DFT-r2SCAN run on Ta2BSb in P63/mmc finished: energy above hull = 93 meV/atom, cohesive energy = 6.61 eV/atom, states at Fermi level = 0.27 per eV per atom, unenhanced Sommerfeld coefficient = 2.56 mJ/(mol K²), density = 12.56 g/cm³, formation energy with spin-orbit coupling = -0.454 eV/atom